{"compound": "rhombohedral mercury gallium selenide (HgGa₂Se₂)", "space_group": "#166", "method": "HSE06", "high-frequency dielectric constant ε∞": 7.35, "refractive index": 2.71, "birefringence magnitude": 0.151, "reflectivity below the band gap": 0.213, "electronic polarizability volume [Å³ per formula unit]": 21.4}
{"compound": "MgHg3Te4", "space_group": "I-42m", "method": "r²SCAN and r²SCAN+rVV10", "high-frequency dielectric constant ε∞": 10.5, "ionic contribution to the dielectric constant": 7.06, "refractive index": 3.23, "birefringence magnitude": 0.016, "reflectivity below the band gap": 0.278, "electronic polarizability volume [Å³ per formula unit]": 49.8}
{"compound": "monoclinic NH₄VO(PO₄)·H₂O", "space_group": "#4", "method": "r²SCAN+U+rVV10 and HSE06", "high-frequency dielectric constant ε∞": 2.71, "ionic contribution to the dielectric constant": 3.35, "refractive index": 1.65, "birefringence magnitude": 0.099, "reflectivity below the band gap": 0.060, "electronic polarizability volume [Å³ per formula unit]": 11.7}
{"compound": "orthorhombic strontium vanadium molybdenum oxide (Sr₂VMoO₆)", "space_group": "#67", "method": "r²SCAN+U and PBEsol+U", "remark": "has imaginary modes", "high-frequency dielectric constant ε∞": 10.5, "refractive index": 3.24, "birefringence magnitude": 1.022, "reflectivity below the band gap": 0.279, "electronic polarizability volume [Å³ per formula unit]": 22.1, "highest polar LO phonon frequency [1/cm]": 721}